Calculated properties

ZnCr2TiO6 (R3) / r²SCAN+U and HSE06 / static permittivity: 15.4
Mn2FeTaO6 (R3) / r²SCAN+U and HSE06 / static permittivity: 25.7
AgAlSiTe4 (I-4) / r²SCAN and r²SCAN+rVV10 / static permittivity: 10.4
potassium chlorostannate (K2SnCl6) (P2_1/c) / r²SCAN and r²SCAN+rVV10 / static permittivity: 5.6
Ca2LiO2Br (R-3m) / DFT (PBEsol) / static permittivity: 8.2
Ga5O7(OH) (P6_3mc) / r2SCAN meta-GGA / static permittivity: 11.5
cubic Cr3B7O13Cl boracite / r²SCAN+U and HSE06 / static permittivity: 14.1
Ba4SrF10 (I4/m) / r2SCAN meta-GGA / static permittivity: 7.6
MgCu2SiSSe3 (Cm) / DFT (PBEsol) (remark: doubtful) / static permittivity: 10.4
Hf7TiO16 (P-1) / r²SCANh / static permittivity: 19.8
La3YGa4O12 (R3c) / r2SCAN meta-GGA / static permittivity: 29.8
RbAcSeTe (R3m), at the lattice parameters of KAcSeTe / DFT (PBEsol) / static permittivity: 11.3
beta-thorium chloride / r²SCAN and r²SCAN+rVV10 / static permittivity: 9.5
CsNaPH (P3m1), 1 GPa / PBEsol+D4 / static permittivity: 9.6
rubidium hexachlorotellurate(IV) (Rb2TeCl6) (I4/m) / DFT (PBEsol) / static permittivity: 8.7
Na3SmBr6 (R-3) / r²SCAN and r²SCAN+rVV10 / static permittivity: 6.4